Calculated properties

BaCaV2O6 in P4/mmm was studied in DFT-PBEsol (remark: doubtful; another spin order may be lower), where its total spin moment equals 0.73 μB/formula unit.
Within r2SCAN+rVV10, Cd2TeS in I-42d is found to have a magnetic moment of 0.00 μB/formula unit.